NaScS₂ (No. 166) / r²SCAN0 / volume of the conventional unit cell (hexagonal axes, Z = 3): 239.3 Å³ / volume per atom: 19.95 Å³
wurtzite AlN (P63mc) / MEAM (force field) / unit cell volume: 41.76 Å³ / number of formula units Z: 2